DFT results

Al4SiO8 (#12), boron on the silicon site, optimal growth conditions for forming the defect by r2SCAN with HSE06 band edges → E_form at the VBM (q = +1) 2.24 eV, E_form at the VBM (q = 0) 2.93 eV, E_form at the VBM (q = -1) 5.13 eV
Hf2TeS6 (C2/m), P on S's site, site 4i at 0.49 0 0.74, in the growth that favours it most by r2SCAN+rVV10 with HSE06 band edges (remark: further charges may be stable) → E_form at the VBM (q = +3) -0.18 eV, E_form at the VBM (q = +2) 0.84 eV, E_form at the VBM (q = +1) 1.54 eV, E_form at the VBM (q = -1) 2.54 eV
Ga2Mg2SeS4 (#164), antisite magnesium on the gallium sublattice, optimal growth conditions for forming the defect by r2SCAN+rVV10 with HSE06 band edges → E_form at the VBM (q = 0) 0.36 eV, E_form at the VBM (q = -1) 0.52 eV
ordered Mg0.125Zn0.875O (#8), native oxygen interstitial, optimal growth conditions for forming the defect by r2SCAN with HSE06 band edges (remark: further charges may be stable) → E_form at the VBM (q = +1) 2.14 eV, E_form at the VBM (q = 0) 2.94 eV, E_form at the VBM (q = -1) 5.53 eV, E_form at the VBM (q = -2) 8.08 eV
BeCu2SiSe4 (#121), antisite copper on the beryllium sublattice, optimal growth conditions for forming the defect by r2SCAN with HSE06 band edges → E_form at the VBM (q = 0) 0.24 eV, E_form at the VBM (q = -1) 0.37 eV
Cu2SrO4 (#88), carbon on the oxygen site, assuming phase equilibrium with the bulk decomposition products by r2SCAN with HSE06 band edges (remark: further charges may be stable) → E_form at the VBM (q = +1) 4.78 eV
majindeite (Mo3Mg2O8), fluorine on the oxygen site, Wyckoff position 2a at (0, 0, 0.08), chemical potentials most favourable to the defect by r2SCAN with HSE06 band edges (remark: further charges may be stable) → E_form at the VBM (q = +1) -0.46 eV
Ba4B2ON4 (#64), carbon on the oxygen site, optimal growth conditions for forming the defect by r2SCAN with HSE06 band edges → E_form at the VBM (q = 0) 3.41 eV, E_form at the VBM (q = -1) 5.90 eV, E_form at the VBM (q = -2) 9.16 eV
Ru2Ge3 (#60), aluminum on the germanium site, defect on 8d at 0.17, 0.07, 0.59, under the growth conditions where it forms most easily by r2SCAN with HSE06 band edges → E_form at the VBM (q = 0) 0.36 eV, E_form at the VBM (q = -1) 0.36 eV
polar orthorhombic ZrO2, tantalum on the zirconium site, optimal growth conditions for forming the defect by r2SCAN with HSE06 band edges → E_form at the VBM (q = +1) -3.59 eV, E_form at the VBM (q = -1) 5.94 eV
CaSe2O5 (Pbca), C on O's site, site 8c at 0.21 0.21 0.01, in the growth that favours it most by r2SCAN with HSE06 band edges (remark: further charges may be stable) → E_form at the VBM (q = +2) 2.52 eV, E_form at the VBM (q = +1) 4.03 eV, E_form at the VBM (q = 0) 5.91 eV, E_form at the VBM (q = -1) 8.47 eV
Sr3Te2S (#139), native strontium interstitial, optimal growth conditions for forming the defect by r2SCAN+rVV10 with HSE06 band edges (remark: further charges may be stable) → E_form at the VBM (q = +2) -2.10 eV
IrTe6Br3 (#167), interstitial hydrogen, optimal growth conditions for forming the defect by r2SCAN+rVV10 with HSE06 band edges (remark: further charges may be stable) → E_form at the VBM (q = +1) 0.38 eV, E_form at the VBM (q = -1) 2.97 eV
B-Ta2O5 (#15), interstitial arsenic, optimal growth conditions for forming the defect by r2SCAN with HSE06 band edges (remark: further charges may be stable) → E_form at the VBM (q = -1) 8.65 eV, E_form at the VBM (q = -2) 13.48 eV, E_form at the VBM (q = -3) 18.39 eV
cubic Sc2O3 (#206), interstitial chromium, optimal growth conditions for forming the defect by r2SCAN with HSE06 band edges (remark: further charges may be stable) → E_form at the VBM (q = +6) -6.86 eV, E_form at the VBM (q = +5) -7.39 eV, E_form at the VBM (q = +4) -7.34 eV, E_form at the VBM (q = +3) -6.78 eV, E_form at the VBM (q = +1) -0.11 eV, E_form at the VBM (q = 0) 4.55 eV
Mg2AsN3 (#36), antisite arsenic on the magnesium sublattice, assuming phase equilibrium with the bulk decomposition products by r2SCAN with HSE06 band edges (remark: further charges may be stable) → E_form at the VBM (q = +3) -1.16 eV, E_form at the VBM (q = +2) 0.20 eV, E_form at the VBM (q = +1) 1.37 eV, E_form at the VBM (q = 0) 4.47 eV, E_form at the VBM (q = -1) 7.64 eV